| crystal | space group | system | method | azimuthally averaged tensile surface stress [N/m] |
|---|---|---|---|---|
| Li2CuAs | P6_3/mmc | (10-10) surface, a half layer of Cu termination above Li2As | r2SCAN meta-GGA | -0.1 |
| TlFe2S3 | P2_1/m | (100) surface, S termination above Tl | r2SCAN meta-GGA | 0.0 |
| Ag2CuF4 | Cmmm | (111) surface, ending in half a plane of Ag over F | r2SCAN meta-GGA | 0.8 |
| CdI2-type titanium dichloride | P-3m1 | (11-21) surface, a half layer of Cl termination above a half layer of Ti, a half layer of Cl and Cl | r²SCAN+U+rVV10 | 0.0 |